Computed values

When p-type transport in aluminum tantalum oxide (AlTaO₄) in C2/m, No. 12 is calculated with r2SCAN with spin–orbit coupling, the Seebeck coefficient (1e+18 cm⁻³ doping, 300 K) is 712 μV K⁻¹, the Seebeck coefficient (1e+19 cm⁻³ doping, 300 K) is 514 μV K⁻¹, the Seebeck coefficient (1e+20 cm⁻³ doping, 300 K) is 318 μV K⁻¹ and the Seebeck coefficient (1e+21 cm⁻³ doping, 300 K) is 141 μV K⁻¹.
When MgZn2O3 in P3m1 (at 5 GPa) is calculated with PBEsol, the lowest q = 0 optical phonon frequency ν_opt (minus sign if imaginary) is 78.17 1/cm, the isotropic average of the lattice thermal conductivity tensor at 300 K is 34.76 W/mK, the κ_L (⊥ c, 300 K) is 38.06 W/mK, the phonon thermal conductivity along the c-axis at 300 K is 28.16 W/mK and the κ_l,avg (300 K, no isotope scattering) is 37.73 W/mK.
When MgS in R3m is calculated with GW (G0W0 from r2SCAN), the theoretical bandgap is 5.56 eV.
We ran r2SCAN+U on lithium copper fluoride (Li₂CuF₄) in P4₁22, No. 91 and found that its maximum sphere-projected spin moment is 0.80 μ_B and its altermagnetic stabilisation energy, min E_other − min E_AM is -1.1 meV per magnetic atom.
When TaN(112̄0) [P6̄2m] deposited on rhombohedral MgCN₂(112̄0) is calculated with r2SCAN+rVV10 with HSE06 band edges (remark: this method failed a lab check: a barrier's change between two metals on one substrate), the E_c − E_F at the interface is 4.03 eV and the E_F − E_v at the interface is 0.99 eV.
We ran r2SCAN with HSE06 band edges on an In_Zn center in gahnite (ZnAl₂O₄) (growth conditions most conducive to defect formation) (remark: further charges may be stable) and found that its ΔH_f (E_F = E_VBM + E_g/2) is 0.17 eV.
We ran r2SCAN on intermetallic YZr₂Ni in P4mm, No. 99 (remark: metallic, and in good metals electrons carry most of the heat) and found that its κ_e (Wiedemann–Franz, 300 K) is 16 W/mK, its Pugh ratio (K/G) is 2.25, its longitudinal elastic wave velocity (v_l) is 4.59 km s⁻¹, its shear-wave speed c_s is 2.42 km s⁻¹, its Debye-averaged speed of sound is 2.71 km s⁻¹, its θ_Debye is 289 K and its minimum lattice thermal conductivity is 0.67 W/mK.
We ran r2SCAN on Ca2Ni3Ge in P63/mmc and found that its d_NN(Ni–Ge) is 2.53 Å and its d_NN(Ca–Ni) is 2.96 Å.
When cobalt iron tin oxide (Co₂FeSnO₆) in R3, No. 146 (300 K) is calculated with r2SCAN+U, the cubic anharmonicity of the forces at classical thermal amplitudes as a percentage of the harmonic term is 14, the percentage contribution of four-phonon processes to the scattering of heat-carrying phonons is 3 and the percent of lattice heat conduction due to interband phonon tunneling is 2.
When intermetallic Sc₂Pt₄Ga₃ in C2/m, No. 12 is calculated with r2SCAN, the d_NN(Pt–Ga) is 2.46 Å and the d_NN(Sc–Pt) is 2.72 Å.
When orthorhombic Co₂Si(001)/monoclinic V₂O₅(001) is calculated with r2SCAN+rVV10 (remark: this method failed a lab check: work of separation), the W_sep is 1.33 J m-2.
When ordered Ta₀.₅Nb₀.₅Te₂ in P6̄m2, No. 187 is calculated with r2SCAN+rVV10, the on-site magnetic moment m_Ta is 0.45 μ_B and the on-site magnetic moment m_Nb is 0.62 μ_B.
When yavapaiite-type BaGe(PO₄)₂ in C2/m, No. 12 (300 K) is calculated with r2SCAN, the κ_ph is 3.5 W/mK, the lattice thermal conductivity κ_pure of isotopically pure material is 3.5 W/mK, the lattice thermal conductivity including grain-boundary scattering (100 nm grains) is 2.8 W/mK, the lattice thermal diffusivity is 1.7 mm²/s, the volumetric specific heat at constant volume is 2.07 MJ/(m³ K) and the anharmonic phonon linewidth as a percentage of phonon frequency (weighted by heat capacity) is 2.3.
We ran optB88-vdW on intermetallic Mn₂IrIn in F4̄3m, No. 216 (remark: not the ground state) and found that its formation energy per atom is 0.11 eV/atom.
We ran r2SCAN on CaAl4O7 in Pmn21 and found that its electron effective mass m_e* along the b direction is 0.45 m0, its electron m* (∥ a) is 0.47 m0 and its electron effective mass m_e* along the c direction is 0.48 m0.
We ran r2SCAN+rVV10 on barium magnesium gold antimonide (Ba₂MgAu₄Sb₃) in P4̄m2, No. 115 and found that its atomic volume is 25.6 Å³/atom.
When the tetragonal Ba₂SnO₄(001)/cubic InP(100) heterojunction is calculated with r2SCAN+rVV10 with HSE06 band edges, the valence band discontinuity ΔE_v (positive if higher in Ba₂SnO₄) is -1.94 eV and the conduction band discontinuity ΔE_c (positive if higher in Ba₂SnO₄) is 1.10 eV.
When rubidium uranium tin sulfide (Rb₄U₃SnS₁₂) in Im3̄m, No. 229 is calculated with r2SCAN+rVV10, the formation energy per atom is -1.35 eV/atom.
We ran r2SCAN+rVV10 on Cs₂AtBr₇ in I4/mmm, No. 139 and found that its electron effective mass is 0.37 m0.
We ran r2SCAN on lanthanum niobium platinum germanide (La₂NbPt₃Ge₄) in P4̄m2, No. 115 and found that its intraband plasma frequency is 3.24 eV, its root-mean-square Fermi velocity is 4.90 ×10⁵ m/s, its ρλ is 26.4 ×10⁻¹⁶ Ω m², its minimum unscreened plasma frequency is 0.97 eV, its maximum plasma frequency is 3.91 eV and its best-axis ρλ is 18.3 ×10⁻¹⁶ Ω m².
When lanthanum praseodymium niobium oxide (LaPr₇Nb₈O₃₂) in C2, No. 5 is calculated with r2SCAN (remark: 4f moments left out), the magnetic moment is 0.00 μB per atom.
When the CsCl-type TlCl(110)/wurtzite-derived Mg₂PN₃(100) heterojunction is calculated with r2SCAN+rVV10 with HSE06 band edges, the valence band discontinuity ΔE_v (positive if higher in TlCl) is -0.94 eV and the conduction band discontinuity ΔE_c (positive if higher in TlCl) is -3.82 eV.
We ran r2SCAN+D3(BJ) on tin zinc oxide (Sn₃ZnO₄) in Amm2, No. 38 ((001) in-plane biaxial strain of -1%) and found that its lowest q = 0 optical phonon frequency ν_opt (minus sign if imaginary) is 77.74 1/cm.
When Li₂GeO₃ in Cmc2₁, No. 36 is calculated with AMSET (on r2SCAN's bands), the electron drift mobility in the photodiode is 76.6 cm²/(V s) and the μ_p in the photodiode is 3.2 cm²/(V s).
When the (001) surface of LaAuGa in Imm2 (ending in La over La and 2 Au and, on the other side, ending in 2 Ga over 2 Au) is calculated with r2SCAN, the average surface formation energy is 1.38 J m-2 and the mean tensile surface stress averaged over in-plane directions is 0.6 N/m.
When intermetallic Ba₄IrAu in I4/mcm, No. 140 is calculated with r2SCAN, the Ba 5d projected DOS at the Fermi level (states/eV per Ba atom) is 0.49, the Ir 5d projected DOS at the Fermi level (states/eV per Ir atom) is 0.16 and the Au 5d projected DOS at the Fermi level (states/eV per Au atom) is 0.020.
When Sr2GaPaO6 in P21/c is calculated with r2SCAN, the principal component of the electric field gradient at the strontium site is -4.37 ×10²¹ V/m², the Sr quadrupolar asymmetry parameter η_Q is 0.56, the size of the Sr NMR quadrupolar coupling C_Q is 32.3 MHz, the highest Sr NQR frequency is 5.23 MHz, the principal component of the electric field gradient at the gallium site is 0.32 ×10²¹ V/m² and the Ga quadrupolar asymmetry parameter η_Q is 0.67.
When the Cr(110)–1L-TiS₃ interface is calculated with r2SCAN+rVV10 (remark: the sheet didn't stay whole), the unrelaxed work of separation W_sep is 4.451 J m-2, the vertical separation d_z at the interface is 1.774 Å, the work function Φ of the contact is 4.978 eV and the ΔE_vac on adding the sheet is -0.149 eV.
When W2RuIr5 in Amm2 is calculated with r2SCAN, the color coordinate L* is 81, the color coordinate a* is -1, the b* is -2 and the CIELAB chroma C* is 2.
We ran HSE06 on rubidium lead fluoride (Rb₆PbF₁₂) in R3̄, No. 148 and found that its theoretical spin-resolved band gap (one channel) is 5.49 eV.
When amorphous Al39Hf25Sr21Y15 oxide is calculated with r2SCAN+rVV10 (remark: a learned potential made the glass), the glass-limit thermal conductivity at 300 K from Cahill's formula is 0.94 W/mK, the high-temperature amorphous limit of thermal conductivity (Cahill–Pohl) is 1.1 W/mK, the longitudinal acoustic (LA) sound velocity v_LA is 5.17 km s⁻¹ and the transverse elastic wave velocity is 2.76 km s⁻¹.
When Cu₂CdPbSe₂Te₂ in Fmm2, No. 42 (pressure: 2 GPa) is calculated with r2SCAN, the lowest q = 0 optical phonon frequency ν_opt (minus sign if imaginary) is 40.01 1/cm.